{"formula": "ZrS₃", "sg": "Cmcm, no. 63", "case": "phosphorus replacing sulfur, 8g site at (0.2, 0.91, 0.25)", "xc": "r2SCAN+rVV10 with HSE06 band edges", "E(3+/2+) - E_VBM [eV]": 0.21, "E_CBM - E(3+/2+) [eV]": 1.61, "E(2+/+) - E_VBM [eV]": 0.28, "E_CBM - E(2+/+) [eV]": 1.55, "E(+/0) - E_VBM [eV]": 0.72, "E_CBM - E(+/0) [eV]": 1.10}